{"formula": "Rb₂TlIrCl₆", "sg": "Pmmn", "xc": "r²SCAN+rVV10", "V/N [Å3/atom]": 29.3}
{"formula": "HfWC₂", "sg": "P6₃/mmc", "xc": "DFT (r2SCAN)", "V/N [Å3/atom]": 11.2}
{"formula": "Cd₄HgSSeTe₃", "sg": "Cm", "xc": "DFT (PBEsol)", "V/N [Å3/atom]": 30.9}
{"formula": "HfZrVS₆", "sg": "R3", "xc": "r²SCAN+D3(BJ)", "V/N [Å3/atom]": 20.7}
{"formula": "SrFe(CO3)2", "sg": "P-1", "xc": "r²SCAN+U", "V/N [Å3/atom]": 11.8}
{"formula": "TaW₅Mo", "sg": "Fmm2", "xc": "DFT (r2SCAN)", "V/N [Å3/atom]": 16.1}
{"formula": "Ta₅₄O", "sg": "P4̄m2", "case": "spin polarization neglected", "xc": "DFT (r2SCAN)", "V/N [Å3/atom]": 17.9}
{"formula": "Al₅As₂P₃", "sg": "R3m", "xc": "GFN1-xTB (tight binding)", "V/N [Å3/atom]": 21.5}